Simulation summary

LaB6 [No. 221] was studied in revPBE+U, where its unit cell volume equals 72.71 Å³ and its number of formula units Z equals 1.